Simulation summary

| compound | space group | method | cell volume V (24 atoms) [Å³] | volume per atom [Å³] |
|---|---|---|---|---|
| BiS2 | C2/m | HSE06+D3 | 578.8 | 24.12 |